With HSE06, without spin-orbit coupling, we obtain for Al32 O47 (space group C2) (wavelength: 193, thickness: 2000, diameter: 50, bias: 3, gap: HSE06, bands: hse06) a calculated energy gap of the photodiode's absorbing layer of 5.33 eV.

Calculations on Ca3 Pb1 Se4 (space group Pm-3m) (wavelength: 980, thickness: 1000, diameter: 20, bias: 1, gap: HSE06, bands: hse06) with HSE06, with r2SCAN's spin-orbit correction yield a calculated energy gap of the photodiode's absorbing layer of 0.30 eV.